Calculated properties

Task: estimate the HSE06 result for Hf₃CP₂ in Immm, orthorhombic.
Answer: unit cell volume (Z = 2) 193.0 Å³

Task: estimate the MACE-MPA-0 (machine-learned potential) result for Zr2V3Mo2 in R-3m (remark: doubtful: it relaxed to a cell whose proportions differ from the given one's by over 8%).
Answer: volume of the unit cell (hexagonal axes) 347.6 Å³ and number of atoms in the cell 21

Q: What does r2SCAN+rVV10 give for CsCu2TaSe4 in Ama2?
A: The cell volume V (32 atoms) is 868.5 Å³ and the volume per atom is 27.14 Å³.

Task: estimate the PET-MAD-S 1.6 (machine-learned potential) result for Zn₄SSePo₂ in I4̄2m, tetragonal.
Answer: unit cell volume 416.4 Å³ and number of formula units Z 2

Task: estimate the LDA result for Zr4S7Se in Cm.
Answer: unit cell volume 511.6 Å³ and number of atoms in the cell 24

Task: estimate the PW91 result for ordered Cd₀.₅Hg₀.₅S in P4̄m2, tetragonal.
Answer: unit cell volume (4 atoms) 106.2 Å³

Q: What does r²SCAN give for Mg₂IrSi in P6₃/mmc, hexagonal?
A: The volume of the unit cell (8 atoms) is 132.9 Å³.

Q: What does PBEsol give for K4AlTaCl12 in R-3m?
A: The unit cell volume (hexagonal axes, 54 atoms) is 1426 Å³ and the volume per atom is 26.42 Å³.

Task: estimate the PBEsol result for Co₂PtNi₂ in I4/mmm, tetragonal.
Answer: unit-cell volume (10 atoms) 114.9 Å³

Q: What does r2SCAN+D3(BJ) give for Zn₂ZrTiO₆ in C2/m, monoclinic?
A: The unit cell volume is 246.2 Å³, the number of formula units Z is 2 and the volume per atom is 12.31 Å³.

Task: estimate the PBEsol result for PdAuGa2 in P4/mmm.
Answer: volume of the unit cell (Z = 1) 61.80 Å³ and volume per atom 15.45 Å³

Task: estimate the PBE result for LiHgSBr in Pmma, orthorhombic.
Answer: cell volume (16 atoms) 435.0 Å³ and volume per atom 27.19 Å³

Q: What does MACE-MPA-0 (machine-learned potential) give for ordered Ta₀.₂Nb₀.₈N in Amm2, orthorhombic?
A: The unit cell volume is 218.4 Å³, the number of atoms in the cell is 20 and the volume per atom is 10.92 Å³.

Task: estimate the r²SCAN result for Sc₃Cu₂Al₇ in R3̄m, rhombohedral.
Answer: cell volume (hexagonal axes) 603.0 Å³ and number of atoms in the cell 36

Q: What does PET-OMat-S (machine-learned potential) give for Ni₃Cu₇ in Cm, monoclinic?
A: The unit-cell volume is 228.7 Å³, the number of atoms in the cell is 20 and the volume per atom is 11.43 Å³.

Task: estimate the r²SCAN result for MgZrF6 in Fm-3m.
Answer: cell volume (Z = 4) 505.9 Å³

Q: What does r²SCAN give for Ag₅Se₂F in Cm, monoclinic?
A: The cell volume (Z = 2) is 301.4 Å³.

Task: estimate the r²SCAN result for CsY₂Br₇ in Cmmm, orthorhombic.
Answer: cell volume V 727.9 Å³ and number of atoms in the cell 20

Task: estimate the HSE06 result for KLiS in P63/mmc.
Answer: cell volume V (6 atoms) 136.7 Å³

Q: What does r²SCAN give for AgCuAlInTe₄ in I4̄, tetragonal?
A: The unit cell volume is 487.1 Å³ and the number of atoms in the cell is 16.

Task: estimate the r²SCAN result for Zn₃PdO₄ in P4₂/mmc, tetragonal.
Answer: cell volume V 192.3 Å³, number of atoms in the cell 16 and volume per atom 12.02 Å³

Task: estimate the PBE result for Na₃H₆TaO₇ in R3, rhombohedral.
Answer: unit cell volume (hexagonal axes, 51 atoms) 528.4 Å³

Task: estimate the EAM (force field) result for NiPd₃Au₃Al in Ama2, orthorhombic (remark: doubtful: it relaxed to a cell whose proportions differ from the given one's by over 8%).
Answer: volume of the unit cell (Z = 4) 493.2 Å³

Q: What does r²SCAN give for K5Ag3F12 in P-1?
A: The unit cell volume is 331.0 Å³ and the number of formula units Z is 1.

Q: What does LDA give for In₂SSe₂ in Cc, monoclinic?
A: The unit-cell volume (20 atoms) is 537.6 Å³.

Q: What does rigid-ion Morse (force field) give for NiAs-type baria in P6₃/mmc, hexagonal?
A: The unit cell volume is 83.54 Å³, the number of formula units Z is 2 and the volume per atom is 20.88 Å³.

Q: What does r2SCAN+rVV10 give for gamma′-gallium monoselenide?
A: The conventional cell volume (hexagonal axes) is 295.2 Å³, the number of atoms in the cell is 12 and the volume per atom is 24.60 Å³.

Task: estimate the LDA result for parkerite-type Pd₃Bi₂Se₂.
Answer: cell volume V 589.8 Å³, number of formula units Z 4 and volume per atom 21.06 Å³

Q: What does r²SCAN give for RhPt₂Cu in P4/mmm, tetragonal?
A: The volume of the unit cell is 56.36 Å³ and the number of formula units Z is 1.

Q: What does r2SCAN+D4 give for GaAlP₂S₈ in P222, orthorhombic?
A: The conventional cell volume is 306.4 Å³, the number of formula units Z is 1 and the volume per atom is 25.53 Å³.

Q: What does r2SCAN+rVV10 give for ZrIr2Zn in Fm-3m?
A: The unit-cell volume (Z = 4) is 249.4 Å³ and the volume per atom is 15.59 Å³.

Q: What does HSE06 give for Sr₇MgTi₁₂O₃₂ in Cm, monoclinic?
A: The cell volume (104 atoms) is 1360 Å³.